Calculated properties

Within r²SCAN, tetragonal BiPdTi2 (I4/mmm) is found to have a unit cell volume (16 atoms) of 357.3 Å³.